DFT results

| Crystal | Space group | System | Method | Remark | Result |
|---|---|---|---|---|---|
| cubic LiZnN(110) contacted by cubic Au(110) | - | - | r2SCAN+rVV10 with HSE06 band edges | this method failed a lab check: a barrier's change between two metals on one substrate | Schottky barrier Φ$_n$ 1.02 eV; Schottky barrier Φ$_p$ 0.875 eV |
| Hf5FeAg4 | P4/mmm | - | MACE-MPA-0 (machine-learned potential) | - | frequency of the lowest Γ-point optical mode (negative values denote imaginary frequencies) 29.70 cm⁻¹ |
| RbYBe$_2$F$_8$ | C2/m | - | r2SCAN shifted to the HSE06 gap | - | index of refraction for b-polarized light (589 nm) 1.36; real part of the refractive index at 589 nm with the electric field 8° off the a axis 1.36; n(589 nm) nearly ⊥ ab 1.37 |
| LiMoOsIn | F$\bar{4}$3m | - | DFT-r2SCAN | - | density ρ 11.12 g/cc; average distance from each atom to its closest neighbor 2.704 Å; unit cell dimension a 6.246 Å; average of the 8 shortest interatomic distances from the In site 2.704 Å |
| Pt$_5$Ga$_3$ deposited on 4H-SiC(000$\bar{1}$) | - | - | DFT-r2SCAN | - | interfacial energy γ 0.81 J m⁻² |
| Sr10Mg2Fe3Mo5O30 | P-1 | - | r2SCAN+U | - | average Bader volume of Sr 15.7 Å³; average Bader volume of Mg 4.5 Å³; average Bader volume of Fe 7.4 Å³; average Bader volume of Mo 8.7 Å³; average Bader volume of O 12.8 Å³ |
| 6H-ZnS | P6$_3$mc | interstitial zinc (Zn$_{i}$) diffusion, ion charge: 2, path: the easiest | HSE06 on a learned potential's paths | - | migration energy barrier 0.68 eV |
| PtHg4 | Im-3m | holes | HSE06 + spin-orbit coupling | - | thermopower at room temperature for a doping level of 1e+18 cm⁻³ 18 uV/K; thermopower at room temperature for a doping level of 1e+19 cm⁻³ 18 uV/K; thermopower at room temperature for a doping level of 1e+20 cm⁻³ 18 uV/K; thermopower at room temperature for a doping level of 1e+21 cm⁻³ 13 uV/K |
| Ba2BiTaO6 | R-3 | -1% biaxial strain in the (10-10) plane | DFT-PBEsol | - | V/N 15.4 A^3/atom |
| Br | Pbcm | - | DFT (LDA) | - | hole effective mass m$_h$* harmonically averaged over directions 1.917 mₑ |
| C$_{16}$H$_{40}$Br$_6$Mg$_4$O$_5$ | I$\bar{4}$ | - | r2SCAN+rVV10 | - | ratio of bulk to shear moduli (K/G) 1.86; longitudinal speed of sound 3.01 km/s; v$_t$ 1.69 km/s; average acoustic velocity 1.88 km/s; Debye temperature 251 K; minimum phonon thermal conductivity 0.72 W/(m K) |
| Al$_4$Cr$_2$O$_9$ | P$\bar{3}$c1 | - | r2SCAN+U | - | single-axis rms displacement u$_{rms}$ (Al, 0 K) 0.041 Å; single-axis rms displacement u$_{rms}$ (Cr, 0 K) 0.034 Å; single-axis rms displacement u$_{rms}$ (O, 0 K) 0.048 Å |
| Ba$_2$BiCu$_2$S$_5$ | C2/m | - | DFT-r2SCAN | - | second-order elastic constant C$_{44}$ 24.0 GPa; second-order elastic constant C$_{55}$ 26.9 GPa; second-order elastic constant C$_{66}$ 36.2 GPa; second-order elastic constant C$_{15}$ -6.4 GPa; second-order elastic constant C$_{25}$ -3.5 GPa; second-order elastic constant C$_{35}$ -3.8 GPa |
| Cu2Ga6As3PTe4 | Fmm2 | - | DFT-HSE06 | - | calculated E$_{gap}$ 0.98 eV |
| AgTaS2 | P63/mmc | - | DFT-r2SCAN | - | N(E$_F$) 0.14 per eV per atom |
| B3 AlSb | - | antimony-on-aluminum antisite | DFT-HSE06 | - | ZPL energy for hole capture by the 0 charge state 0.98 eV; lattice relaxation energy for hole capture by the 0 charge state 0.14 eV; avg. phonon energy (h⁺ capture at q = 0) 31 meV; classical barrier for nonradiative hole capture in charge state 0 1.22 eV; peak photon energy emitted if hole capture by the 0 charge state is radiative 0.84 eV; free-to-bound emission linewidth at room temperature (hole capture in charge state 0) 0.22 eV |